DFT results

Q: What does PBEsol give for LaLiAuAg (R3m)?
A: The room-temperature resistivity is 146.9 uOhm cm.